Computed values

With r²SCAN with HSE06 band edges, we obtain for the ZnSe (001)/Ho interface (remark: this method failed a lab check: a barrier's change between two contacts on one III–V crystal; this method failed a lab check: a barrier's change between two nitrides or other such compounds on Si or Ge; 4f levels left out) an electron barrier of 0.09 eV and a hole barrier of 2.20 eV.

With r²SCAN with HSE06 band edges, we obtain for the CdTe (110)/Ti3Rh5 interface (remark: this method failed its lab check) an electron barrier of 0.08 eV and a hole barrier of 1.17 eV.

Calculations on t-HfO2 (101) with a cubic Laves phase NdMg2 (111) overlayer with r²SCAN+rVV10 with HSE06 band edges (remark: this method failed a lab check: a barrier's change between two metals on one substrate; 4f levels left out) yield an electron barrier of 1.66 eV and a hole barrier of 4.65 eV.

With r²SCAN with HSE06 band edges, we obtain for VPt on β-Ga2O3(001) (remark: this method failed its lab check) an electron barrier of -0.04 eV and a hole barrier of 4.23 eV.

Calculations on the graphite/single-layer PtTe2 junction with r²SCAN+rVV10 with HSE06 band edges (remark: this method failed a lab check: a barrier's change between two contacts, against spectra) yield an electron barrier of 0.528 eV and a hole barrier of 0.123 eV.

Calculations on the Ru (11-20)/single-layer ZrNCl junction with r²SCAN+rVV10 with HSE06 band edges (remark: this method failed a lab check: a barrier's change between two contacts, against spectra) yield an electron barrier of 0.009 eV and a hole barrier of 2.873 eV.

Calculations on cubic CdTe (100) with a tetragonal Ta2Se (001) overlayer with r²SCAN+rVV10 with HSE06 band edges (remark: this method failed a lab check: a barrier's change between two metals on one substrate) yield an electron barrier of 0.189 eV and a hole barrier of 1.10 eV.

With r²SCAN with HSE06 band edges, we obtain for the GaN (000-1)/Ag3Sn interface (remark: this method failed its lab check) an electron barrier of 1.74 eV and a hole barrier of 1.41 eV.

Calculations on h-YInO3 (11-20) with a cubic LaCd (110) overlayer with r²SCAN+rVV10 with HSE06 band edges (remark: this method failed a lab check: a barrier's change between two metals on one substrate) yield an electron barrier of -0.13 eV and a hole barrier of 3.70 eV.

With r²SCAN+rVV10 with HSE06 band edges, we obtain for cubic ZnGa2O4 (100) with a cubic RuAl (100) overlayer, lattice match 2 (remark: this method failed a lab check: a barrier's change between two metals on one substrate) an electron barrier of 0.686 eV and a hole barrier of 3.73 eV.

Calculations on orthorhombic Ba3P4 (010) with a Cu3Au-type HfIr3 (100) overlayer with r²SCAN+rVV10 with HSE06 band edges (remark: this method failed a lab check: a barrier's change between two metals on one substrate) yield an electron barrier of 0.56 eV and a hole barrier of 0.51 eV.

Calculations on monoclinic Zn3Mo2O9 (001) with a tetragonal NbP (001) overlayer with r²SCAN+rVV10 with HSE06 band edges (remark: this method failed a lab check: a barrier's change between two metals on one substrate) yield an electron barrier of 1.31 eV and a hole barrier of 3.10 eV.

Calculations on Ru2Si on Si(001), with segregated H with r²SCAN with HSE06 band edges (remark: this method failed its lab check) yield an electron barrier of 0.66 eV and a hole barrier of 0.46 eV.

Calculations on amorphous Hf0.9B0.1O1.95 on monolayer MoS2 with r²SCAN with hybrid band edges (remark: a learned potential made the glass; this method failed its lab check) yield an electron barrier of 2.226 eV and a hole barrier of 1.955 eV.

With r²SCAN+rVV10 with HSE06 band edges, we obtain for Fm-3m Pd(111) on P6322 BaAl2O4(0001) (remark: this method failed a lab check: a barrier's change between two metals on one substrate) an electron barrier of 2.81 eV and a hole barrier of 2.83 eV.

With r²SCAN+rVV10 with HSE06 band edges, we obtain for tetragonal PtS (100) with a hexagonal CrSb (10-11) overlayer (remark: this method failed a lab check: a barrier's change between two metals on one substrate) an electron barrier of 0.944 eV and a hole barrier of 0.623 eV.